First-principles data

DFT (r2SCAN) gives neutral V_S (site 2 of 3) in Ta2W2S3Se5 in P3m1, No. 156 (pure-element reservoirs, 36-atom supercell) (remark: doubtful: it includes the strain energy of another functional's geometry) a formation energy of 3.77 eV.
DFT (r2SCAN) gives a TaVO5(10-1) slab in P21/c, No. 14 (O-terminated, with O, O, V, V, O and TaO3 beneath) a filled surface states above valence top of 1.50 eV and a tensile surface stress averaged over directions of 0.5 N/m.
DFT (r2SCAN) gives NaV3O6 in P21/c, No. 14 a net magnetic moment of 0.40 μB/atom.
r²SCAN+U gives Rb4Fe2O5 in C2/c an energy above hull of 0.0 meV/atom and a density of 4.04 g/cm³.
r²SCAN + SOC gives Zr6CrSb2 in P-62m an orbital moments (spins along b, Cr) of -0.037 μB.
r²SCAN+rVV10 gives Ba3Pb2Cl10 in R-3m, No. 166 a band centre from the valence band top (filled shells, Cl 3p) of -1.38 eV.
DFT (r2SCAN) gives ErCrB4 in Pbam, No. 55 (remark: metallic, and in good metals electrons carry most of the heat) a bulk over shear modulus of 0.97, a longitudinal sound speed of 8.15 km/s, a transverse sound speed of 5.37 km/s, a mean sound speed of 5.88 km/s, a Debye temperature of 823 K and a minimum lattice thermal conductivity of 2.3 W/(m K).
r²SCAN + SOC gives free holes in AgMgGaF6 in P-31c, No. 163 (remark: The holes are so heavy that they may hop rather than move in bands, which the calculation assumes) a Seebeck coefficient at 900 K (doping 1e+18 per cm³) of 872 μV/K, a Seebeck coefficient at 900 K (doping 1e+19 per cm³) of 673 μV/K, a Seebeck coefficient at 900 K (doping 1e+20 per cm³) of 475 μV/K and a Seebeck coefficient at 900 K (doping 1e+21 per cm³) of 275 μV/K.
MACE-MPA-0 (machine-learned potential) predicts that Ba4BiAsO8 in Cmmm, No. 65 has a lowest optical phonon at the zone centre (negative if imaginary) of -51.46 cm⁻¹.
HSE06 + SOC predicts that free holes in Cu2GaAlSe4 in I-4, No. 82 has a highest power factor over relaxation time (300 K) of 11 ×10¹⁰ W/(m K² s), a highest power factor over relaxation time (600 K) of 37 ×10¹⁰ W/(m K² s) and a highest power factor over relaxation time (900 K) of 65 ×10¹⁰ W/(m K² s).
r²SCAN+U gives beta-CrPO4 (temp. 600 K) a lattice thermal conductivity (a) of 18 W/(m K), a lattice thermal conductivity (b) of 13 W/(m K) and a lattice thermal conductivity (c) of 13 W/(m K).
r²SCAN + SOC predicts that conduction electrons in CuBe2GaTe4 in I-42m, No. 121 (remark: The undoped crystal's own electrons and holes change the coefficient by 10 μV/K or more up to 10¹⁸ per cm³ at 900 K, and the second set's often at heavier doping and lower temperature too. Those values hang on the gap, and on giving electrons and holes the same relaxation time. r2SCAN usually makes a gap too narrow. HSE06 gives these bands a gap of 1.37 eV) has a highest power factor over relaxation time (with a coefficient of at least 100 microvolt per K, 300 K) of 2.3 ×10¹⁰ W/(m K² s), a highest power factor over relaxation time (with a coefficient of at least 100 microvolt per K, 600 K) of 6.5 ×10¹⁰ W/(m K² s) and a highest power factor over relaxation time (with a coefficient of at least 100 microvolt per K, 900 K) of 22 ×10¹⁰ W/(m K² s).
rev-vdW-DF2 predicts that CaPbTl2Se2I2 in R3m, No. 160 has a calculated band gap of 1.08 eV.
r²SCAN+rVV10 predicts that Y6CoSb2 in P-62m, No. 189 has a bulk modulus of 64 GPa.
DFT (r2SCAN) predicts that NbCo2B in P21/c, No. 14 has an elastic constant (C11) of 491 GPa, an elastic constant (C12) of 115 GPa, an elastic constant (C13) of 151 GPa, an elastic constant (C22) of 411 GPa, an elastic constant (C23) of 165 GPa and an elastic constant (C33) of 417 GPa.
r²SCAN+U shifted to the HSE06 gap gives CaYMo2O8 in I-4 a calculated onset above band gap of 0.02 eV, an onset of direct absorption at 10 per μm of 1.75 eV, a direct absorption at 589 nm of 1.4 per μm and an efficiency of an ideal solar cell 0.5 μm thick by direct absorption of 16.9 %.